First-principles data

C18H32Cl2N12O4Zn in P-1, no. 2 was studied in r2SCAN+rVV10, where its ∂E_g/∂p equals -78.2 meV/GPa, its calculated bandgap volume deformation potential α_V equals 0.95 eV, its calculated volume deformation potential of the minimum direct band gap equals 0.82 eV and its bulk modulus under hydrostatic loading equals 12.1 GPa. The point defect V_N in Hf3N4 in C2/m, no. 12 (lattice site 4i, frac. coords [0.15, 0, 0.34]) was studied in r2SCAN with HSE06 band edges (remark: further charges may be stable), where its zero-phonon transition energy for hole capture by the q = +2 defect equals 1.23 eV, its lattice relaxation energy for hole capture by the +2 charge state equals 0.49 eV, its average phonon energy ⟨ħω⟩ for hole trapping at a defect of charge +2 equals 47 meV, its lower bound on the electron–phonon coupling strength (Huang–Rhys S) for hole capture at defect charge +2 equals 10.4, its classical hole capture barrier (q = +2) equals 0.27 eV and its luminescence peak if a centre of charge +2 captures a hole radiatively equals 0.73 eV. Within hybrid DFT (HSE06), Br_i migration in Al2O3 in R-3c, no. 167 (corundum, charge state -1) is found to have an E_mig for 3D diffusion of 1.54 eV. The point defect P_S in 15R-ZnS in R3m, no. 160 (Wyckoff position 3a (0, 0, 0.32)) was studied in hybrid DFT (HSE06), where its charge-state transition level (0/−1) referenced to the VBM equals 0.93 eV and its charge-state transition level (0/−1) under the CBM equals 2.49 eV. In experiments on ZnS (phase not stated), the defect level above the valence band is 550 meV (for P, acceptor). CaBr2·2H2O in C2/m, no. 12 was studied in r2SCAN+rVV10, where its Br-site V_zz equals 4.86 ×10²¹ V/m², its Br quadrupolar asymmetry parameter η_Q equals 0.49, its unsigned quadrupole coupling constant (QCC) of Br equals 36.3 MHz and its highest Br NQR frequency equals 18.8 MHz. AgPt4Mg5 in P4/mmm, no. 123 was studied in DFT (r2SCAN), where its mean net atomic charge of Mg from Bader analysis equals 1.61 e, its mean net atomic charge of Pt from Bader analysis equals -1.73 e and its mean net atomic charge of Ag from Bader analysis equals -1.15 e. Within r2SCAN with HSE06 band edges, the point defect N_O in Mg5B3O9F in Pnma, no. 62 (Wyckoff position 8d at (0.05, 0.55, 0.74)) is found to have a 0–0 transition energy for electron capture starting from charge state 0 of 4.28 eV, a relaxation energy for electron capture in charge state 0 of 1.51 eV, a mean phonon energy ħω for electron capture at q = 0 of 99 meV, a lower bound to the Huang-Rhys S factor for electron capture at a centre in charge state 0 of 15.4 and a photoluminescence peak energy for radiative recombination of a conduction-band electron with the defect in charge state 0 of 2.76 eV. ordered Sn0.125Si0.875 in Amm2, no. 38 was studied in DFT-PBEsol, where its lowest zone-center optical phonon frequency (negative if imaginary) equals 54.35 cm-1, its orientation-averaged phonon thermal conductivity at room temperature equals 38.09 W/(m·K) and its isotropic average of the lattice thermal conductivity tensor at room temperature in the absence of isotopic disorder equals 41.41 W/(m·K). The (011) surface of Tl3PS4 in Pnma (ending in S over Tl) was studied in r2SCAN+rVV10, where its E_surf equals 0.27 J/m^2. Fe2CaB6 in Immm, no. 71 was studied in DFT (r2SCAN), where its Ca-site V_zz equals 0.97 ×10²¹ V/m², its Ca quadrupolar asymmetry parameter η_Q equals 0.56, its unsigned quadrupole coupling constant (QCC) of Ca equals 0.953 MHz, its highest Ca NQR frequency equals 0.197 MHz, its Fe-site V_zz equals -5.47 ×10²¹ V/m² and its Fe quadrupolar asymmetry parameter η_Q equals 0.71. Within r2SCAN+rVV10 with HSE06 band edges, NaH (100) on top of Sr4P2O (001) is found to have a barrier height for holes going from NaH to Sr4P2O of -1.86 eV and a barrier height for electrons going from Sr4P2O to NaH of 1.13 eV. N-type carriers in RhTeCl in C2/m, no. 12 was studied in r2SCAN with spin–orbit coupling (remark: The undoped crystal's own electrons and holes change the coefficient by 10 μV/K or more up to 10¹⁹ per cm³ at 900 K, and the second set's often at heavier doping and lower temperature too. Those values hang on the gap, and on giving electrons and holes the same relaxation time. r2SCAN usually makes a gap too narrow. HSE06 gives these bands a gap of 1.63 eV), where its maximum PF/τ at room temperature with a Seebeck coefficient of at least 100 μV/K in magnitude equals 27 ×10¹⁰ W/(m K² s).